Computed values

Formula & Space group & Theory & Result \\
\hline
PbCdTe$_{2}$ & R$\bar{3}$m & GGA-PBEsol & unit cell volume (hexagonal axes, Z = 3) 361.1 Å³ \\
Ca$_{5}$Zn$_{7}$Mo$_{6}$O$_{30}$ & P$\bar{1}$ & r²SCAN & unit cell volume 783.4 Å³; number of formula units Z 1; volume per atom 16.32 Å³ \\
NiInO$_{3}$ & R3 & r2SCAN+U & unit cell volume (hexagonal axes, 30 atoms) 318.9 Å³; volume per atom 10.63 Å³ \\
LaIr$_{2}$O$_{6}$ & P$\bar{3}$1m & r²SCAN & unit cell volume 122.6 Å³; number of formula units Z 1 \\
La$_{5}$YIn$_{4}$ & P4/mmm & r²SCAN & unit cell volume (10 atoms) 323.3 Å³; volume per atom 32.33 Å³ \\
Hf$_{2}$NbFe$_{8}$Al & P3m1 & r²SCAN & unit cell volume 165.1 Å³; number of formula units Z 1; volume per atom 13.76 Å³ \\
CsWF$_{4}$ & P4/mmm & r2SCAN+U & unit cell volume 117.1 Å³; number of atoms in the cell 6; volume per atom 19.51 Å³ \\
GeS2F12 & Pnnm & r2SCAN+rVV10 & unit cell volume 415.5 Å³; number of formula units Z 2; volume per atom 13.85 Å³ \\
Co$_{2}$Pt$_{3}$PdSi$_{3}$ & Amm2 & BLYP & unit cell volume (18 atoms) 267.3 Å³ \\
Pt$_{3}$Ni$_{3}$Sn$_{2}$ & P$\bar{4}$m2 & PET-MAD-S 1.6 (machine-learned potential) & unit cell volume (Z = 1) 116.7 Å³ \\
Ag2Ga2SeS3 & P1 & MACE-MPA-0 (machine-learned potential) & unit cell volume 184.8 Å³; number of formula units Z 1 \\
GaAlAsSb & Pmm2 & GGA-PBEsol & unit cell volume 103.3 Å³; number of atoms in the cell 4 \\
Tl2HgSnTe4 & I-42m & r2SCAN+rVV10 & unit cell volume 520.8 Å³; number of atoms in the cell 16; volume per atom 32.55 Å³ \\
Fe$_{2}$Co$_{2}$Ni & Imm2 & GGA-PBE & unit cell volume (Z = 2) 112.5 Å³ \\
ordered Hf$_{0.5}$Zr$_{0.5}$O$_{2}$ & P$\bar{4}$m2 & SevenNet-l3i5 (machine-learned potential) & unit cell volume 69.08 Å³; number of atoms in the cell 6 \\
KAuO$_{2}$ & Pmmm & r²SCAN & unit cell volume 63.48 Å³; number of formula units Z 1 \\
YScSb & P4/nmm & r²SCAN & unit cell volume 153.8 Å³; number of atoms in the cell 6 \\
Sr$_{3}$Bi$_{2}$O & Pbam & r²SCAN & unit cell volume (Z = 4) 744.0 Å³ \\
Sc$_{2}$Se$_{2}$Te & Immm & GGA-PBEsol & unit cell volume 258.6 Å³; number of atoms in the cell 10 \\
Cs$_{2}$AgRhCl$_{6}$ & Fm$\bar{3}$m & r²SCAN & unit cell volume 1055 Å³; number of formula units Z 4 \\
Mg$_{3}$La$_{3}$Zn$_{2}$Al & P$\bar{6}$2m & MS0 & unit cell volume 226.5 Å³; number of formula units Z 1; volume per atom 25.17 Å³ \\
Hf$_{2}$Zr$_{2}$TaNbN$_{6}$ & Amm2 & MACE-MPA-0 (machine-learned potential) & unit cell volume (24 atoms) 280.4 Å³ \\
NbCrGe & P$\bar{6}$2m & GGA-PBEsol & unit cell volume (9 atoms) 128.8 Å³ \\
CsCl-type HfPt & - & LDA & unit cell volume 34.83 Å³; number of atoms in the cell 2 \\